| Formula | Symmetry | Method | Result |
|---|---|---|---|
| Ba2NaB17C | P4mm | r2SCAN | unit-cell volume 222.6 Å³; number of formula units Z 1; volume per atom 10.60 Å³ |
| Ag3Mg8Al3S14 | C2/m | HSEsol | unit cell volume 958.7 Å³; number of atoms in the cell 56 |
| Ni3Sn-type SnMn3 | - | r2SCAN+rVV10 | unit cell volume 129.8 Å³; number of atoms in the cell 8; volume per atom 16.23 Å³ |
| IrCoFe6 | P4/mmm | r2SCAN | volume of the unit cell 96.72 Å³; number of formula units Z 1; volume per atom 12.09 Å³ |
| SrO3 | Aea2 | SevenNet-0+D3(BJ) (machine-learned potential) | unit cell volume (Z = 4) 231.3 Å³ |
| CdNa2SiSe4 | I-42m | r2SCAN | unit cell volume (Z = 2) 382.2 Å³; volume per atom 23.89 Å³ |
| GaAlIn3N2As3 | Cm | PBE | conventional cell volume (Z = 2) 415.6 Å³ |
| Ba2PtCu | R3m | SevenNet-0 (machine-learned potential) | unit-cell volume (hexagonal axes) 443.8 Å³; number of atoms in the cell 12 |
| HgGdCsSe3 | Cmcm | PBEsol | cell volume (24 atoms) 739.4 Å³ |
| Zn3S2Se | P2/m | PBEsol | unit cell volume 206.7 Å³; number of atoms in the cell 12 |
| Sc4Mo2Ge3C3 | C2/c | r2SCAN | volume of the unit cell (Z = 4) 718.6 Å³ |
| Ag2Se | P212121 | r2SCAN | cell volume V 241.3 Å³; number of formula units Z 4 |
| Ni2GdB2C | I4/mmm | HSE06 | unit cell volume 129.8 Å³; number of atoms in the cell 12 |
| SnNi4Y | Cmmm | mBEEF | volume of the conventional unit cell (12 atoms) 179.1 Å³; volume per atom 14.92 Å³ |
| Bi7Cs3 | P212121 | r2SCAN+rVV10 | unit cell volume 1786 Å³; number of formula units Z 4 |
| ZnRh4Ge2 | P4/mmm | PET-OMat-S (machine-learned potential) | cell volume V 103.0 Å³; number of atoms in the cell 7 |
| Ni2GeSi | P21/m | PBE | volume of the conventional unit cell 103.9 Å³; number of formula units Z 2 |
| Bi2CaBa3O9 | P-3m1 | r2SCAN | unit cell volume (Z = 1) 237.4 Å³; volume per atom 15.83 Å³ |
| VNb2C2 | P3m1 | r2SCAN | volume of the unit cell 60.75 Å³; number of atoms in the cell 5 |
| ScO3H3 | R-3 | r2SCAN | cell volume V (hexagonal axes) 728.3 Å³; number of atoms in the cell 84 |
| InSbH6 | Fm-3m | PBEsol | cell volume 481.7 Å³; number of formula units Z 4 |
| Ni | - | WC | unit cell volume (4 atoms) 41.92 Å³ |
| KScTe2 | R3m | PBEsol | unit cell volume (hexagonal axes) 377.4 Å³; number of atoms in the cell 12 |
| Ga3InN4 | P3m1 | LDA | unit cell volume 195.1 Å³; number of atoms in the cell 16 |
| K3Ba6SbAs2O3 | C2/m | r2SCAN | unit cell volume 883.2 Å³; number of atoms in the cell 30 |
| NaCl-type RbBr | - | r2SCAN+rVV10 | volume of the unit cell 321.0 Å³; number of formula units Z 4 |
| AmO2(H2AsO4)2·H2O | C2/c | r2SCAN+rVV10 | cell volume V 823.2 Å³; number of formula units Z 4 |
| GaNi4Ge3 | Im-3m | PBEsol | unit cell volume (16 atoms) 197.5 Å³ |
| Bi2Fe2Rb | I4/mmm | MACE-MPA-0 (machine-learned potential) | unit cell volume (Z = 2) 255.8 Å³; volume per atom 25.58 Å³ |
| Sc3GaO | Pmmm | SevenNet-l3i5 (machine-learned potential) | unit cell volume 85.11 Å³; number of atoms in the cell 5 |
| GaAg3Ba | I4mm | PBEsol | volume of the unit cell (10 atoms) 231.5 Å³ |
| MoWSe2Te2 | Pmn21 | PET-MAD-S 1.6+D3(BJ) (machine-learned potential) | conventional cell volume 279.4 Å³; number of atoms in the cell 12 |